DFT results

formula; space group; theory; cell volume V [Å³]; number of formula units Z; volume per atom [Å³]
Li4MoO5; P-1, no. 2; r²SCAN; 175.8; 2; 8.790